Computed values

## GeMgSr (Pnma, orthorhombic), Li incorporated on the Sr sublattice
DD-RSH-CAM results
acceptor level (0/-1) above E_v: 0.00 eV
acceptor level (0/-1) below E_c: 0.30 eV

## α-neodymium metaborate, B vacancy defect, Wyckoff position 4e at (0, 0.78, 0.25)
HSE06 results
remark: 4f levels left out
double acceptor level (-1/-2) above E_v: 2.29 eV
double acceptor level (-1/-2) below E_c: 5.09 eV
triple acceptor level (-2/-3) above E_v: 2.50 eV
triple acceptor level (-2/-3) below E_c: 4.88 eV

## dicalcium hexaborate (P21/c, monoclinic), Ca vacancy defect, Wyckoff position 4e at (0.03, 0.01, 0.28)
r2SCAN with HSE06 band edges results
double acceptor level (-1/-2) above E_v: 2.51 eV
double acceptor level (-1/-2) below E_c: 5.01 eV

## Y2(CN2)3 (R-3c), Si on N's site
HSE06 results
remark: further charges may be stable
transition level (+3/+1) above E_v: 2.05 eV
transition level (+3/+1) below E_c: 3.18 eV
donor level (+1/0) above E_v: 2.55 eV
donor level (+1/0) below E_c: 2.67 eV
acceptor level (0/-1) above E_v: 3.11 eV
acceptor level (0/-1) below E_c: 2.11 eV

## BiTeO4 (C2), O vacancy, site 4c at 0.1 0.3 0.36
DD-RSH-CAM results
transition level (+2/0) above E_v: 2.13 eV
transition level (+2/0) below E_c: 2.34 eV

## calcium ferrite-type MgAl2O4 (Pnma), N on O's site, site 4c at 0.3 0.25 0.83
r2SCAN with HSE06 band edges results
donor level (+1/0) above E_v: 1.09 eV
donor level (+1/0) below E_c: 6.05 eV
acceptor level (0/-1) above E_v: 2.14 eV
acceptor level (0/-1) below E_c: 4.99 eV

## B5IMg8N10 (Imma, orthorhombic), Be incorporated on the B sublattice, Wyckoff site 8h, x = 0, y = 0.11, z = 0.1
DD-RSH-CAM results
remark: further charges may be stable
acceptor level (0/-1) above E_v: 1.92 eV
acceptor level (0/-1) below E_c: 3.44 eV

## Ba2N3V (Cmce, orthorhombic), Ba vacancy defect, Wyckoff site 8f, x = 0, y = 0.06, z = 0.15
r2SCAN with HSE06 band edges results
remark: further charges may be stable
double acceptor level (-1/-2) above E_v: 0.53 eV
double acceptor level (-1/-2) below E_c: 1.87 eV

## monoclinic silver antimony sulfide (C2/c, monoclinic), S self-interstitial
r2SCAN with HSE06 band edges results
transition level (+2/0) above E_v: 0.42 eV
transition level (+2/0) below E_c: 1.70 eV
transition level (0/-2) above E_v: 1.53 eV
transition level (0/-2) below E_c: 0.59 eV

## wurtzite GaAs (P63mc), Sn on Ga's site
r2SCAN with HSE06 band edges results
donor level (+1/0) above E_v: 1.34 eV
donor level (+1/0) below E_c: 0.01 eV
measured: GaAs (zincblende, F-43m): defect level below the conduction band = 0.006 eV (for Sn, donor)

## AsNbO5 (P4/n, tetragonal), O self-interstitial
HSE06 results
double donor level (+2/+1) above E_v: 0.18 eV
double donor level (+2/+1) below E_c: 4.65 eV

## BeCu2S4Si (I-42m, tetragonal), N incorporated on the S sublattice
HSE06 results
acceptor level (0/-1) above E_v: 0.54 eV
acceptor level (0/-1) below E_c: 2.17 eV

## Zn3BeS4 (I-42m), Zn on S's site
HSE06 results
double donor level (+2/+1) above E_v: 1.99 eV
double donor level (+2/+1) below E_c: 2.01 eV
donor level (+1/0) above E_v: 2.22 eV
donor level (+1/0) below E_c: 1.78 eV
acceptor level (0/-1) above E_v: 2.97 eV
acceptor level (0/-1) below E_c: 1.03 eV

## anatase TiO2 (I41/amd), Nb on Ti's site next to a vacancy of Ti
HSE06 results
remark: the host may rearrange around Nb_Ti–v_Ti(+2); the host may rearrange around Nb_Ti–v_Ti(+1)
double donor level (+2/+1) above E_v: 0.87 eV
double donor level (+2/+1) below E_c: 2.77 eV

## Cu2ZrTe3 (C2/m), Sb on Te's site, site 4i at 0.25 0 0.22
r2SCAN+rVV10 with HSE06 band edges results
acceptor level (0/-1) above E_v: 0.02 eV
acceptor level (0/-1) below E_c: 0.28 eV

## Zn2SiO4 (I-42d), Si vacancy
r2SCAN with HSE06 band edges results
double donor level (+2/+1) above E_v: 1.41 eV
double donor level (+2/+1) below E_c: 3.32 eV
donor level (+1/0) above E_v: 2.16 eV
donor level (+1/0) below E_c: 2.58 eV

## CuP2Se (Pbca, orthorhombic), Br incorporated on the Se sublattice
HSE06 results
remark: further charges may be stable
acceptor level (0/-1) above E_v: 0.73 eV
acceptor level (0/-1) below E_c: 0.73 eV

## B6Ba7O18Zr (R-3, rhombohedral), O self-interstitial
r2SCAN with HSE06 band edges results
remark: further charges may be stable
donor level (+1/0) above E_v: 0.81 eV
donor level (+1/0) below E_c: 4.93 eV

## TmPtSb (F-43m), Ge on Sb's site
r2SCAN with HSE06 band edges results
remark: 4f levels left out
acceptor level (0/-1) above E_v: 0.01 eV
acceptor level (0/-1) below E_c: 0.60 eV

## Ag2CdSe3SiTe (Cm, monoclinic), In incorporated on the Cd sublattice
r2SCAN+rVV10 with HSE06 band edges results
remark: further charges may be stable
transition level (+1/-1) above E_v: 1.10 eV
transition level (+1/-1) below E_c: 0.11 eV

## bromellite (beryllium oxide), oxygen divacancy
r²SCAN results
double donor level (+2/+1) above E_v: 3.11 eV
donor level (+1/0) above E_v: 3.42 eV
acceptor level (0/-1) above E_v: 6.95 eV
double acceptor level (-1/-2) above E_v: 7.23 eV

## AgZn2AlTe4 (I-42m), Al on Zn's site
HSE06 results
remark: further charges may be stable
transition level (+1/-1) above E_v: 1.99 eV
transition level (+1/-1) below E_c: 0.08 eV

## M'-yttrium tantalate, Ta-on-Y antisite defect
DD-RSH-CAM results
double donor level (+2/+1) above E_v: 4.50 eV
double donor level (+2/+1) below E_c: 2.43 eV
donor level (+1/0) above E_v: 5.45 eV
donor level (+1/0) below E_c: 1.48 eV
acceptor level (0/-1) above E_v: 5.88 eV
acceptor level (0/-1) below E_c: 1.05 eV

## brannerite-type cadmium metavanadate (C2/m, monoclinic), O vacancy defect, Wyckoff site 4i, x = 0.33, y = 0, z = 0.87
r2SCAN with HSE06 band edges results
remark: further charges may be stable
double donor level (+2/+1) above E_v: 2.21 eV
double donor level (+2/+1) below E_c: 1.48 eV

## Cd2Mg2SeTe3 (C2, monoclinic), In incorporated on the Cd sublattice
DD-RSH-CAM results
remark: further charges may be stable
donor level (+1/0) above E_v: 2.44 eV
donor level (+1/0) below E_c: 0.44 eV
acceptor level (0/-1) above E_v: 2.54 eV
acceptor level (0/-1) below E_c: 0.34 eV

## α-PbO2-type GeO2 (Pbcn), Tb on Ge's site
HSE06 results
remark: further charges may be stable; 4f levels left out
acceptor level (0/-1) above E_v: 0.93 eV
acceptor level (0/-1) below E_c: 3.05 eV

## barium trisulfide (P-421m, tetragonal), O incorporated on the S sublattice, Wyckoff position 4e at (0.18, 0.68, 0.48)
r2SCAN+rVV10 with HSE06 band edges results
remark: further charges may be stable
donor level (+1/0) above E_v: 0.56 eV
donor level (+1/0) below E_c: 1.91 eV

## AuOF (R-3), Cl on F's site
DD-RSH-CAM results
donor level (+1/0) above E_v: 0.96 eV
donor level (+1/0) below E_c: 4.24 eV

## amorphous ZrSiO4, interstitial N, mean over sites
r²SCAN results
remark: the same calculation in HSE06 failed its lab check; a learned potential made the glass
donor level (+1/0) above E_v: 1.63 eV
acceptor level (0/-1) above E_v: 2.04 eV
double acceptor level (-1/-2) above E_v: 3.02 eV
triple acceptor level (-2/-3) above E_v: 2.40 eV
transition level (+1/-1) above E_v: 1.83 eV
transition level (-1/-3) above E_v: 2.71 eV

## ternary skutterudite Ge3Ir2S3 (R-3), As on S's site, site 18f at 0.05 0.6 0.1
r2SCAN with HSE06 band edges results
acceptor level (0/-1) above E_v: 0.01 eV
acceptor level (0/-1) below E_c: 1.58 eV

## silver aluminum telluride (I-42d, tetragonal), Sb incorporated on the Te sublattice
r2SCAN+rVV10 with HSE06 band edges results
acceptor level (0/-1) above E_v: 0.74 eV
acceptor level (0/-1) below E_c: 1.38 eV

## beta-gallium oxide, defect pair of F incorporated on the O sublattice and Zn incorporated on the Ga sublattice
HSE06 results
donor level (+1/0) above E_v: 0.54 eV
donor level (+1/0) below E_c: 3.64 eV